DFT results

## baddeleyite-type HfO₂, complex formed by a Sr-on-Hf substitution and a N-on-O substitution
DFT-HSE06 results
remark: the host may rearrange around N_O–Sr_Hf(+4); N_O–Sr_Hf(+4) may not be converged
trap level Et − Ev (4+/3+): 0.36 eV
trap depth Ec − Et (4+/3+): 5.32 eV

## a-O₆₀In₄₀, Ge-on-In substitution, mean over sites
DFT-HSE06 results
remark: this method failed its lab check; a learned potential made the glass; only 1 of 6 sites gave a value
trap level Et − Ev (+/0): 3.20 eV
trap depth Ec − Et (+/0): -1.29 eV
trap level Et − Ev (0/-): 2.03 eV
trap depth Ec − Et (0/-): -0.12 eV

## diamond cubic Si [Fd-3m], Ge on Si's site next to In on Si's site
DFT-r2SCAN results
remark: Ge_Si–In_Si(0) may not be converged
trap level Et − Ev (0/-): 0.12 eV

## hexagonal MoTe₂ [P6̄m2], Ta-on-Mo substitution, site 2h at 1/3 2/3 0.32
DD-RSH-CAM results
remark: further charges may be stable
trap level Et − Ev (0/-): 0.30 eV
trap depth Ec − Et (0/-): 0.94 eV

## rhombohedral HgInAsSe [R3m], C-on-As substitution
DFT-HSE06 results
trap level Et − Ev (0/-): 0.02 eV
trap depth Ec − Et (0/-): 0.18 eV

## Sr2Sn [Pnma], interstitial Sr
DFT-HSE06 results
remark: further charges may be stable
trap level Et − Ev (2+/+): 0.56 eV
trap depth Ec − Et (2+/+): 0.03 eV
trap level Et − Ev (+/0): 0.59 eV
trap depth Ec − Et (+/0): 0.00 eV

## orthorhombic LaCuHf₂N₄ [Cmcm], La-on-Hf antisite defect
r²SCAN with HSE06 band edges results
trap level Et − Ev (0/-): 0.00 eV
trap depth Ec − Et (0/-): 1.00 eV

## Zn2TeSe [P-4m2], N on Se's site
DFT-HSE06 results
trap level Et − Ev (0/-): 0.07 eV
trap depth Ec − Et (0/-): 1.91 eV

## cubic Ba₂GaNbO₆ [Fm3̄m], Dy-on-Ba substitution
r²SCAN with HSE06 band edges results
remark: further charges may be stable; 4f levels left out
trap level Et − Ev (+/0): 4.02 eV
trap depth Ec − Et (+/0): 0.79 eV

## rhombohedral SrCaNF [R3m], N-on-F antisite defect
r²SCAN with HSE06 band edges results
remark: further charges may be stable
trap level Et − Ev (-/2-): 1.30 eV
trap depth Ec − Et (-/2-): 1.55 eV

## tetragonal MgZnS₂ [P4̄m2], interstitial S
DFT-HSE06 results
trap level Et − Ev (+/0): 0.36 eV
trap depth Ec − Et (+/0): 3.45 eV
trap level Et − Ev (0/2-): 3.36 eV
trap depth Ec − Et (0/2-): 0.45 eV

## orthorhombic Mg₂(SeO₃)F₂ [Pnma], F vacancy
r²SCAN with HSE06 band edges results
remark: further charges may be stable
trap level Et − Ev (+/0): 4.97 eV
trap depth Ec − Et (+/0): 1.84 eV
trap level Et − Ev (0/-): 5.17 eV
trap depth Ec − Et (0/-): 1.64 eV